HISS predicts that RhCoNi₂Ag₂ (Cm, no. 8) has a total magnetic moment per atom of 0.78 μB per atom.
r2SCAN meta-GGA predicts that TaVMn₄ (F4̄3m, no. 216) has a distance between nearest manganese atoms of 2.41 Å, a minimum tantalum–manganese bond distance d_min of 2.85 Å and a minimum vanadium–manganese bond distance d_min of 2.85 Å.
r2SCAN meta-GGA gives Ni2CrTaO6 (R3) (remark: doubtful) a directional harmonic mean hole mass ⟨1/mh*⟩⁻¹ of 5.157 m₀.
r2SCAN+rVV10 predicts that La₃ScS₆ (R3̄, no. 148) has a La 5d PDOS per atom integrated over occupied states of 1.7, a La 4f PDOS per atom integrated over occupied states of 0.2, a DOS-weighted average of E − E_VBM over occupied La 4f states of -0.90 eV, a Sc 3d PDOS per atom integrated over occupied states of 1.6, a S 3p PDOS per atom integrated over occupied states of 4.8 and a DOS-weighted average of E − E_VBM over occupied S 3p states of -1.37 eV.
r2SCAN+rVV10 gives MgB2O4 (Pbcn) a bulk modulus B0 of 80 GPa.
r2SCAN and r2SCAN+rVV10 gives tritin tetroxide (P2₁/c, no. 14) an electronic dielectric constant of 5.62, a lattice contribution to the static dielectric constant of 5.64, a n of 2.37, an optical anisotropy Δn of 0.133, a sub-gap reflectivity R of 0.165 and an electronic polarizability volume of 16.3 Å³ per formula unit.
r2SCAN with HSE06 band edges gives Mg on Sb's site in Sb2(SO4)3 (P21/c) (site 4e at 0.35 0.06 0.78) (remark: further charges may be stable) a zero-phonon line energy E_ZPL for capture of an electron by the defect with charge 0 of 4.06 eV, an E_rel (e⁻ capture at q = 0) of 1.66 eV, a mean phonon energy of the q → q − 1 electron-capture transition with q = 0 of 72 meV, a classical barrier height Eb for radiationless electron capture at defect charge 0 of 0.87 eV, a photoluminescence peak energy for radiative recombination of a conduction-band electron with the defect in charge state 0 of 2.40 eV and a full width at half maximum of the emission band at 300 K for electron capture at charge 0 of 0.87 eV.
r2SCAN+U gives copper(I) dichromate (C2/c, no. 15) a V/N of 12.9 Å³/atom.
r2SCAN meta-GGA gives TiMnCu₄Ga₂ (P4/mmm, no. 123) a 11 component of the elastic stiffness tensor in Voigt notation of 245 GPa, a 12 component of the elastic stiffness tensor in Voigt notation of 44.8 GPa, a 13 component of the elastic stiffness tensor in Voigt notation of 127 GPa, a 33 component of the elastic stiffness tensor in Voigt notation of 162 GPa, a 44 component of the elastic stiffness tensor in Voigt notation of 92.5 GPa and a 66 component of the elastic stiffness tensor in Voigt notation of 9.7 GPa.
r2SCAN+rVV10 predicts that a random substitutional alloy of CdSi₀.₅Sn₀.₅P₂ (I4̄2d, no. 122) has a mixing enthalpy of 13.0 meV per atom, an alloy interaction parameter of 0.208 eV per shared site, a crystal density of 4.46 g/cc and an excess volume relative to Vegard's law of -0.1 %.
r2SCAN meta-GGA predicts that Hf₅Ti₂In₅ (C2/m, no. 12) has a density of states at the Fermi level of 0.48 per eV per atom.
r2SCAN meta-GGA gives YScCF2 (P3m1) (remark: signs depend on the cell's orientation) a piezoelectric charge coefficient d15 of 1.1 pC/N, a piezoelectric charge coefficient d22 of -6.4 pC/N, a piezoelectric charge coefficient d31 of -0.2 pC/N and a piezoelectric charge coefficient d33 of -2.4 pC/N.
r2SCAN+rVV10 gives Cs₂Sc₂TiS₆ (C2/m, no. 12) a Vzz(Cs) of -16.4 ×10²¹ V/m², an asymmetry parameter η of the Cs EFG tensor of 0.04, a magnitude of the Cs quadrupole coupling constant of 1.36 MHz, a highest-frequency Cs NQR line of 0.292 MHz, a Vzz(Sc) of 0.22 ×10²¹ V/m² and an asymmetry parameter η of the Sc EFG tensor of 0.53.
r2SCAN with HSE06 band edges predicts that Ho on Mg's site in Mg2SiO4 (Cmc21) (site 4a at 0 0.11 0) (remark: 4f levels left out) has a (+/-) level relative to the valence band maximum of 5.78 eV and a (+/-) level's depth below the conduction band minimum of 0.96 eV.
r2SCAN meta-GGA predicts that Ca₂TiPd₃As₄ (P4̄m2, no. 115) has a Vzz(Ca) of 0.74 ×10²¹ V/m², an asymmetry parameter η of the Ca EFG tensor of 0.22, a magnitude of the Ca quadrupole coupling constant of 0.726 MHz, a highest-frequency Ca NQR line of 0.155 MHz, a Vzz(Ti) of 1.64 ×10²¹ V/m² and an asymmetry parameter η of the Ti EFG tensor of 0.00.
r2SCAN meta-GGA gives La₂AgAuGe₂ (P3m1, no. 156) a ρλ along the worst axis of 481 ×10⁻¹⁶ Ω m².